First-principles data

## AlO4V [#216]
r2SCAN results
remark: doubtful
harmonic mean of the directional hole effective masses: 1.806 m0

## MoCr5 [Cmmm]
r2SCAN results
magnetic moment per atom: 0.0 μB per atom

## Ag2Br8NpSr [#2]
r2SCAN+U results
E_above_hull: 28 meV/atom
crystal density: 4.79 g/cm3

## Al3Fe2O12Y3 [#230]
r2SCAN+U results
one-dimensional r.m.s. amplitude of vibration of yttrium atoms at 0 K: 0.035 Å
one-dimensional r.m.s. amplitude of vibration of iron atoms at 0 K: 0.038 Å
one-dimensional r.m.s. amplitude of vibration of aluminum atoms at 0 K: 0.042 Å
one-dimensional r.m.s. amplitude of vibration of oxygen atoms at 0 K: 0.052 Å